According to r²SCAN, ScIn(AsO₄)₂ (I-4m2, no. 119) has a size of the In NMR quadrupolar coupling C_Q of 45.7 MHz and a highest NQR transition frequency for In of 7.61 MHz.
According to r²SCAN, CoPdCu (P4/nmm, no. 129) has a NN Co–Co separation of 2.37 angstrom, a NN Cu–Cu separation of 2.44 angstrom and a closest Pd–Cu contact distance of 2.60 angstrom.
At the PBEsol level, MgYAuCu (F-43m, no. 216) shows a calculated energy band gap of 0.00 eV.
According to HSEsol, MgNb2Ni3 (P4/mmm) (+1.6% biaxial strain in the (001) plane) has a lowest zone-centre optic mode frequency (negative when imaginary) of 95.64 cm-1.
According to r2SCAN+rVV10 shifted to the HSE06 gap, C8H7ClO3 (P21) has a zero-frequency electronic refractive index of 1.73, an electronic dielectric constant of 2.98, an index of refraction at 589 nm of 1.76, a double refraction at long wavelengths of 0.237, a birefringence Δn at 589 nm of 0.265 and an Abbe value of 28.
According to r2SCAN+rVV10, P4mm PbTiO3(100) on P42/nmc ZrO2(001) has a work of separation per unit area of 1.60 J m⁻², a smallest cross-interface atomic separation of 1.92 angstrom and an interface dipole Δ of -0.76 eV.
According to r²SCAN, V₆CO₂ (P-31m, no. 162) (cell parameters taken from Ti₆CO₂) has a calculated energy band gap of 0.00 eV.
According to r2SCAN+rVV10, SrP₂O₆ (P2₁, no. 4) has a density ρ of 3.26 g/cm3, an energy relative to the most stable decomposition products of 15 meV/atom and a cohesive energy (E_coh) of 5.66 eV/atom. In experiments on SrP2O6 (amorphous), the density is 3.15 g/cm³ (melt-quenched glass).
According to HSE06, the (001) surface of Y2SiO4(CO3) (P-1) (ending in 2 O over O, from the bulk band edges) has an E_vac − E_VBM of 7.96 eV.
At the r2SCAN shifted to the HSE06 gap + SOC level, LiAgHgI₄ (I-4, no. 82) shows a calculated E_onset − E_g of 0.02 eV, a direct absorption onset at α = 10 μm⁻¹ of 3.06 eV, a direct contribution to the absorption coefficient at 589 nm of 0.00 per μm and an ideal solar conversion efficiency of a 0.5 micron thick PV cell without phonon-assisted absorption of 13.8 %.
According to LDA, Hf₄S₄SeTe₃ (P3m1, no. 156) has a density of electronic states g(E) within roughly 0.4 eV on either side of the Fermi level of 0.266 states/eV per atom.
At the r²SCAN level, LaNiAs₂ (P4/nmm, no. 129) shows an enthalpy of formation of -1.00 eV/atom.